| crystal | symmetry | case | functional | remark | result |
|---|---|---|---|---|---|
| N18.18O45.45Si36.36 glass | - | fluorine incorporated on the nitrogen site (FN) | HSE06 | this method failed its lab check in oxides; a learned potential made the glass; HSE06 spreads holes too much in silica; the carrier often lies away from the defect | standard deviation over sites of the transition level above valence band (+2/+1) 0.73 eV; standard deviation over sites of the transition level above valence band (+1/0) 0.56 eV; standard deviation over sites of the transition level above valence band (0/-1) 0.95 eV |
| YBa4SbO8 | Cmmm | - | r2SCAN | - | energy above hull 0.0 meV/atom; cohesive energy 5.59 eV/atom; density 6.17 g/cm³; formation energy with spin-orbit coupling -2.906 eV/atom |
| ZnO-SiO2-WO3 glass (molar ratio 74:14:12) | - | - | r2SCAN+rVV10 | a learned potential made the glass | density 5.51 g/cm³ |
| Ga2Li2SeTe3 | C2 | - | PBEsol | - | density 4.626 g/cm³; mean distance to the nearest neighbour 2.524 Å; lattice constant a 12.91 Å; lattice constant b 6.261 Å; lattice constant c 6.132 Å; β of the conventional cell 117.0 ° |
| VMgNaCl6 | P-31c | - | r2SCAN + spin-orbit coupling | - | orbital moments (spins along c, V) -0.020 μB; orbital moments (spins along [1 −1 0], V) -0.037 μB |
| SrBaAs3 | Cmmm | - | r2SCAN+rVV10 | - | formation energy -1.01 eV/atom |
| Al6Cu5Pt | Immm | - | r2SCAN | - | states at the Fermi level 0.21 per eV per atom |
| BiRhZr | F-43m | at 600 kelvin | r2SCAN | - | cubic forces at classical thermal displacements percent of harmonic 19; four phonon percent of heat carrying phonons scattering 7; tunnelling percent of conductivity 1 |
| ordered Hg0.5Zn0.5Se | I-42d | - | PET-OMAD-S (machine-learned potential) | - | formation energy -0.43 eV/atom |
| Pd2Nb5Ta4 | P-1 | - | r2SCAN | - | elastic constant (C11) 259 GPa; elastic constant (C12) 148 GPa; elastic constant (C13) 145 GPa; elastic constant (C22) 266 GPa; elastic constant (C23) 158 GPa; elastic constant (C33) 276 GPa |
| Ta6Ba3Si4O26 | P-62m | neutral oxygen-site vacancy (VO), under O-rich growth conditions, lattice site 2d (1/3, 2/3, 0.5) | r2SCAN | - | unrelaxed formation energy 6.67 eV; change of net moment 0.0 μB |
| VBaN2 | Cmce | at 300 kelvin | r2SCAN | - | median speed (heat carriers along the best direction) 2.2 km/s; median lifetime (heat carriers along the best direction) 5.1 ps |
| Na2CdSnSe4 | I-4 | - | HSE06 | - | calculated band gap 2.31 eV |
| Zn5Cd2S7 | R3m | - | HSE12s | - | calculated smallest direct gap 2.681 eV |
| CoZr4Si | I422 | - | r2SCAN | - | plasma frequency 1.59 eV; rms Fermi velocity 1.71 ×10⁵ m/s; resistivity times mean free path 38.5 ×10⁻¹⁶ Ω m²; lowest plasma frequency 1.35 eV; highest plasma frequency 1.98 eV; resistivity times mean free path along best axis 27.1 ×10⁻¹⁶ Ω m² |
| SnBaF6 | R-3 | - | r2SCAN | - | electron Frohlich coupling 5.08; electron polaron binding 196 meV; electron polaron mass 2.6 m_e; hole Frohlich coupling 34.5; mean longitudinal polar phonon 36 meV |